Task: estimate the vdW-DF-cx result for GeSe (space group Ibam).
Answer: volume of the unit cell 389.8 Å³, number of formula units Z 8 and volume per atom 24.36 Å³

Task: estimate the r²SCAN+rVV10 result for tetragonal Sr2MgWO6.
Answer: volume of the unit cell (Z = 2) 244.8 Å³